Simulation summary

Compound & Functional & Remark & Result \\
\hline
R-3m TlBiTe2(10-14) on Pnma Ca2Si(100) & r2SCAN+rVV10 & - & work of separation per unit area 0.93 J/m2; shortest interatomic distance across the interface 2.75 Å; dipole potential step across the interface 1.65 eV \\
Pca2$_1$ ZrO$_2$ (110) grown on Fm-3m GeTe (110) & r2SCAN+rVV10 & - & work of separation per unit area 0.77 J/m2; shortest interatomic distance across the interface 1.89 Å; dipole potential step across the interface -1.61 eV \\
Fm-3m HfO$_2$ (111) grown on P6$_3$/mmc K$_3$Bi (0001) & r2SCAN+rVV10 & - & work of separation per unit area 0.238 J/m2; shortest interatomic distance across the interface 3.29 Å; dipole potential step across the interface 0.467 eV \\
P6$_3$/mmc Zr$_2$N$_2$S (0001) grown on I4$_1$/amd TaBO$_4$ (100) & r2SCAN+rVV10 & - & work of separation per unit area 1.01 J/m2; shortest interatomic distance across the interface 2.05 Å; dipole potential step across the interface -0.736 eV \\
Fd-3m YIr$_2$ (110) grown on Fm-3m CoSi$_2$ (110) & r2SCAN+rVV10 & - & work of separation per unit area 4.78 J/m2; shortest interatomic distance across the interface 2.35 Å; CPD -0.485 eV \\
Bi(0001) on AlN(10−10) (wurtzite structure) & r2SCAN+rVV10 & this method failed its lab check & interface separation energy 0.59 J/m2; work of adhesion (capped at twice the metal surface energy) 0.59 J/m2; contact angle θ 25 ° \\
Cmcm BaCu$_4$S$_3$ (011) grown on P4mm BaTiO$_3$ (210) & r2SCAN+rVV10 & - & work of separation per unit area 1.08 J/m2; shortest interatomic distance across the interface 2.60 Å; dipole potential step across the interface 2.24 eV \\
Pnma GdScO$_3$ (100) grown on Fm-3m LaN (100) & r2SCAN+rVV10 & - & work of separation per unit area 1.04 J/m2; shortest interatomic distance across the interface 2.29 Å; dipole potential step across the interface 0.604 eV \\
CuAu(101) on TaN(001) (rock salt structure) & r2SCAN+rVV10 & - & interface separation energy 2.24 J/m2; work of adhesion (capped at twice the metal surface energy) 2.24 J/m2; contact angle θ 53.6 °; film–substrate separation 2.57 Å \\
W (110) on a KCl (001) substrate & r2SCAN+rVV10 & this method failed a lab check: a work of adhesion's change between two substrates & interface separation energy 0.430 J/m2; work of adhesion (capped at twice the metal surface energy) 0.432 J/m2; contact angle θ 153 ° \\
I-42d CuBSe$_2$ (103) grown on C2/c Ta$_2$O$_5$ (100) & r2SCAN+rVV10 & - & work of separation per unit area 0.78 J/m2; shortest interatomic distance across the interface 1.33 Å; dipole potential step across the interface 0.67 eV \\
P2$_1$/m Nb$_2$Se$_3$ (10-1) grown on Fm-3m PbS (110) & r2SCAN+rVV10 & this method failed a lab check: work of separation & work of separation per unit area 0.396 J/m2 \\
Im-3m Mo (110) grown on P6/mmm TaB$_2$ (10-11) & r2SCAN+rVV10 & - & work of separation per unit area 4.59 J/m2; shortest interatomic distance across the interface 2.33 Å; CPD 0.347 eV \\
P-3m1 MgCl2(0001) on I-42d AgGaS2(110) & r2SCAN+rVV10 & - & work of separation per unit area 0.158 J/m2; shortest interatomic distance across the interface 3.37 Å; dipole potential step across the interface -0.0399 eV \\
RuAl (110) on a V-terminated VB$_2$ (0001) substrate & r2SCAN+rVV10 & - & interface separation energy 5.29 J/m2; work of adhesion (capped at twice the metal surface energy) 5.29 J/m2; contact angle θ 17 °; film–substrate separation 2.16 Å \\
Pnma Sb$_2$Se$_3$ (100) grown on R3c BiFeO$_3$ (11-20) & r2SCAN+rVV10 & - & work of separation per unit area 0.55 J/m2; shortest interatomic distance across the interface 2.15 Å; dipole potential step across the interface -0.35 eV \\